Sc2SnSe5 [C2/m]
functional: r²SCAN+rVV10
unit-cell volume: 3982 Å³
number of formula units Z: 20

BaCdPt2O6 [Amm2]
functional: MACE-MPA-0 (machine-learned potential)
unit-cell volume: 262.7 Å³
number of formula units Z: 2

Zr6MoSn [Pm-3]
functional: PET-MAD-S 1.6 (machine-learned potential)
unit-cell volume (8 atoms): 173.6 Å³

Ba2ZnO3 [C2/c]
functional: rigid-ion Morse (force field)
unit-cell volume: 837.6 Å³
number of atoms in the cell: 48

Ta5CN4 [R-3m]
functional: DFT (PBEsol)
unit-cell volume (hexagonal axes, 30 atoms): 317.8 Å³
volume per atom: 10.59 Å³

zinc fluorotitanate (ZnTiF6) [Fm-3m]
functional: PET-MAD-S 1.6 (machine-learned potential)
unit-cell volume (32 atoms): 466.1 Å³

Pd6Au5Bi [Immm]
functional: r2SCAN meta-GGA
unit-cell volume: 402.7 Å³
number of formula units Z: 2
volume per atom: 16.78 Å³

manganese thiophosphate (MnPS3) [C2/m]
functional: rev-vdW-DF2
unit-cell volume (Z = 4): 398.5 Å³
volume per atom: 19.93 Å³

Y2Mn4SnSi3 [Amm2]
functional: HSE06 hybrid DFT
remark: doubtful
unit-cell volume (20 atoms): 383.3 Å³

Li6YLuAs4 [C2/m]
functional: HSE06 hybrid DFT
unit-cell volume (24 atoms): 410.1 Å³

Na2PdC2 [P-3m1]
functional: PET-OMat-S (machine-learned potential)
unit-cell volume: 92.66 Å³
number of atoms in the cell: 5
volume per atom: 18.53 Å³

TlScS2 [P-3m1]
functional: HSE06 hybrid DFT
unit-cell volume: 94.40 Å³
number of formula units Z: 1
volume per atom: 23.60 Å³

LuYF6 [P-6m2]
functional: r2SCAN meta-GGA
unit-cell volume: 90.24 Å³
number of atoms in the cell: 8

Rh2FeIn [Fm-3m]
functional: r2SCAN meta-GGA
unit-cell volume: 239.0 Å³
number of formula units Z: 4

CSi3 [P3m1]
functional: DFT-LDA
unit-cell volume: 57.18 Å³
number of atoms in the cell: 4

caesium bismuth bromide perovskite
functional: r²SCAN+rVV10
unit-cell volume: 529.2 Å³
number of atoms in the cell: 14

TaNbN2 [Amm2]
functional: DFT (PBE)
unit-cell volume: 257.8 Å³
number of atoms in the cell: 24

LiPbGe [P6_3/mmc]
functional: MACE-MPA-0 (machine-learned potential)
unit-cell volume (Z = 2): 138.5 Å³

CrV2S4 [P-1]
functional: SevenNet-0 (machine-learned potential)
unit-cell volume: 108.1 Å³
number of atoms in the cell: 7

SrMg2Zn4 [Immm]
functional: r2SCAN meta-GGA
unit-cell volume (Z = 2): 292.5 Å³

B3 hafnium mononitride
functional: SevenNet-0 (machine-learned potential)
unit-cell volume: 118.3 Å³
number of atoms in the cell: 8
volume per atom: 14.79 Å³

BaMoO3 [Cmcm]
functional: DFT (PBEsol)
unit-cell volume (20 atoms): 273.2 Å³

SrAg4 [I4/mmm]
functional: PET-MAD-S 1.6 (machine-learned potential)
unit-cell volume: 230.2 Å³
number of formula units Z: 2

TiTaNiPd [P4mm]
functional: r2SCAN meta-GGA
unit-cell volume: 59.44 Å³
number of atoms in the cell: 4
volume per atom: 14.86 Å³